With r²SCAN, we obtain for NdCo2Ge2 in I4/mmm (remark: With all its spins parallel, the crystal lies 32 meV per spin above this order in r2SCAN, which is far less than in the model. So its spins don't follow the model, and none of these values can be relied on) a Curie-Weiss temperature Θ_CW (4f moments not included) of -276 K.